formula & theory & remark & ρ$_{KG}$(300 K) [μΩ-cm] \\
\hline
Cu$_{66}$Si$_{34}$ metallic glass & r2SCAN meta-GGA & a learned potential made the glass; some cells are partly ordered & 115 \\
amorphous Zr41Be23Ti14Cu12Ni10 & r2SCAN meta-GGA & a learned potential made the glass & 181 \\